Computed values

In2Te5 (space group C2/m) / PBEsol / cell volume V 430.2 Å³ / number of formula units Z 2
Nb6Cr2Sn (space group Imm2) / r2SCAN / cell volume V (Z = 2) 303.8 Å³ / volume per atom 16.88 Å³
orthorhombic Pd-Au-Ni-In compound PdAuNiIn (space group Pmmm, orthorhombic) / PBEsol / cell volume V 61.05 Å³ / number of atoms in the cell 4 / volume per atom 15.26 Å³
trigonal barium magnesium bismuth antimonide BaMg2BiSb (space group P3m1, trigonal) / HSE06 / cell volume V (5 atoms) 166.4 Å³
tetragonal PtSiGe (space group P42/mmc, tetragonal) / PBEsol / cell volume V (6 atoms) 102.2 Å³
orthorhombic rubidium beryllium phosphide RbBeP (space group Pmn21, orthorhombic) / r²SCAN+rVV10 / cell volume V 134.9 Å³ / number of formula units Z 2
monoclinic cadmium mercury zinc telluride CdHgZn2Te4 (space group Cm, monoclinic) / HSE06 / cell volume V (16 atoms) 513.4 Å³
monoclinic lithium vanadium oxide Li2V2O5 (space group C2/m, monoclinic) / r2SCAN / cell volume V 340.2 Å³ / number of formula units Z 4
orthorhombic barium gallate (space group Pnma, orthorhombic) / SevenNet-0 (machine-learned potential) / cell volume V (Z = 4) 368.4 Å³
monoclinic W-Cu compound W5Cu (space group C2/m, monoclinic) / r2SCAN / cell volume V 186.2 Å³ / number of formula units Z 2
orthorhombic ordered GaP0.5As0.5 (space group Pmn21, orthorhombic) / r²SCAN+rVV10 / cell volume V 170.2 Å³ / number of atoms in the cell 8
rhombohedral GaBP2 (space group R3m, rhombohedral) / r2SCAN / cell volume V (hexagonal axes) 379.2 Å³ / number of formula units Z 6
orthorhombic InAlPAs (space group Pmc21, orthorhombic) / PBEsol / cell volume V 191.6 Å³ / number of formula units Z 2
cubic Sr-Y-Ir compound SrYIr4 (space group F-43m, cubic) / HSE06 / cell volume V (Z = 4) 436.7 Å³
trigonal potassium yttrium gold oxide KY2AuO4 (space group P-3m1, trigonal) / HSEsol / cell volume V (Z = 1) 126.2 Å³
orthorhombic Ta-Nb-Cr-Mo compound TaNb2Cr4Mo (space group Pmmm, orthorhombic) / PBEsol / cell volume V (Z = 1) 113.0 Å³
orthorhombic calcium titanium oxide CaTi2O4 (space group Cmcm, orthorhombic) / PET-OMat-S (machine-learned potential) / cell volume V 306.4 Å³ / number of formula units Z 4 / volume per atom 10.94 Å³
PtCu3 (space group Pm-3m) / r2SCAN / cell volume V 50.00 Å³ / number of formula units Z 1
α-quartz SiO2 (space group P3221) / PBEsol / cell volume V 116.1 Å³ / number of atoms in the cell 9 / volume per atom 12.90 Å³
WO3 (space group Pm-3m) / PBE / cell volume V 56.38 Å³ / number of formula units Z 1
Na5Zr2S3 (space group P-6m2) / r2SCAN / cell volume V (Z = 1) 255.8 Å³
monoclinic MgCoO(AsO4) (space group C2/c, monoclinic) / r²SCAN+U / cell volume V 372.2 Å³ / number of formula units Z 4 / volume per atom 11.63 Å³
cubic Ga4SbAs3 (space group P-43m, cubic) / GFN1-xTB (tight binding) / cell volume V 202.8 Å³ / number of formula units Z 1
tetragonal PaOS (space group P4/nmm, tetragonal) / r2SCAN / cell volume V 99.06 Å³ / number of atoms in the cell 6